DFT results

Calculations on CSi<sub>3</sub> in P-4m2 with PET-OMAD-S (machine-learned potential) yield a volume of the unit cell of 58.38 Å³ and a number of atoms in the cell of 4.

With DFT-HSE06, we obtain for scheelite-type BaWO<sub>4</sub> a cell volume V (Z = 4) of 407.3 Å³.

With DFT-PBEsol, we obtain for CSi<sub>2</sub> in P3m1 a unit cell volume (12 atoms) of 147.6 Å³.

Calculations on Sr<sub>2</sub>ZrTiO<sub>6</sub> in Fm-3m with WC yield a unit-cell volume of 517.4 Å³ and a number of formula units Z of 4.

Calculations on In<sub>3</sub>Al<sub>4</sub>P<sub>4</sub>As<sub>3</sub> in R3m with DFT (LDA) yield a volume of the unit cell (hexagonal axes, Z = 3) of 978.4 Å³.

Calculations on SbAlP<sub>2</sub> in P-4m2 with DFT-PBE yield a unit-cell volume (Z = 1) of 101.3 Å³ and a volume per atom of 25.31 Å³.

Calculations on Ti<sub>5</sub>Sn<sub>17</sub>Sb<sub>2</sub>O<sub>48</sub> in C2 with r2SCANh yield a unit cell volume of 1675 Å³ and a number of formula units Z of 2.

With SevenNet-l3i5 (machine-learned potential), we obtain for Nb<sub>6</sub>NiAu in Pm-3 a unit cell volume of 139.3 Å³ and a number of atoms in the cell of 8.